DFT results

When ScNbN2 (P6_3/mmc) is calculated with r²SCAN, harmonic, the high-to-low edge ratio of the lowest-lying vibrational band gap at the r2SCAN level (1 if no gap opens) is 1.21, the r2SCAN zero-point vibrational energy is 77.0 meV/atom and the vib. entropy (298 K, r2SCAN) is 56.0 J/(mol K).
We ran r²SCAN, harmonic on MoTcP2 (P-6m2) and found that its high-to-low edge ratio of the lowest-lying vibrational band gap at the r2SCAN level (1 if no gap opens) is 1.11, its r2SCAN zero-point vibrational energy is 52.6 meV/atom and its vib. entropy (298 K, r2SCAN) is 85.2 J/(mol K).
When MgZn2-type ScTc2 is calculated with r²SCAN, harmonic, the high-to-low edge ratio of the lowest-lying vibrational band gap at the r2SCAN level (1 if no gap opens) is 1, the r2SCAN zero-point vibrational energy is 31.8 meV/atom and the vib. entropy (298 K, r2SCAN) is 97.2 J/(mol K).
We ran r²SCAN, harmonic on GaTi3N2 (P6_3/mmc) and found that its high-to-low edge ratio of the lowest-lying vibrational band gap at the r2SCAN level (1 if no gap opens) is 1.36, its r2SCAN zero-point vibrational energy is 63.0 meV/atom and its vib. entropy (298 K, r2SCAN) is 114.6 J/(mol K).
We ran r²SCAN, harmonic on PdSi12As6 (R-3) (element: Pd) and found that its high-to-low edge ratio of the lowest-lying vibrational band gap at the r2SCAN level (1 if no gap opens) is 1.28, its r2SCAN zero-point vibrational energy is 49.1 meV/atom, its vib. entropy (298 K, r2SCAN) is 498 J/(mol K), its mean vibration frequency of palladium atoms with the r²SCAN meta-GGA is 60 cm-1, its palladium mean force constant ⟨F⟩ calculated with r2SCAN is 28 N/m and its single-axis r.m.s. atomic displacement √⟨u²⟩ of Pd at T = 0 K (r2SCAN meta-GGA) is 0.0557 Å.
When Hf3GeO8 (I-42m) is calculated with r²SCAN, harmonic, the high-to-low edge ratio of the lowest-lying vibrational band gap at the r2SCAN level (1 if no gap opens) is 1.01, the r2SCAN zero-point vibrational energy is 71.9 meV/atom and the vib. entropy (298 K, r2SCAN) is 223 J/(mol K).
When InGa5N6 (P-4m2) is calculated with r²SCAN, harmonic, the high-to-low edge ratio of the lowest-lying vibrational band gap at the r2SCAN level (1 if no gap opens) is 1.52, the r2SCAN zero-point vibrational energy is 75.2 meV/atom and the vib. entropy (298 K, r2SCAN) is 205 J/(mol K).
When Li2ScHfN3 (P2_1/m) is calculated with r²SCAN, harmonic, the high-to-low edge ratio of the lowest-lying vibrational band gap at the r2SCAN level (1 if no gap opens) is 1, the r2SCAN zero-point vibrational energy is 76.3 meV/atom and the vib. entropy (298 K, r2SCAN) is 105.0 J/(mol K).